Formula & Space group & Case & Functional & Result \\
\hline
NiAu3 & C2/m & - & r2SCAN & volume 15.9 Å³ per atom \\
Nb2Ru3Ge2 & R3m & 300 K & r2SCAN & cubic forces at classical thermal displacements percent of harmonic 12; four phonon percent of heat carrying phonons scattering 5; tunnelling percent of conductivity 1 \\
Ti2W3Re2Os & R-3m & (0001)-oriented surface & r2SCAN & surface energy 3.29 J/m² \\
infinite-layer CaCuO2 & - & point defect Si_{Cu}, 1-in-8 replacement & r2SCAN & mean distance from the doped site to its 4 nearest neighbours 1.625 Å; change in volume per atom 6.371 % \\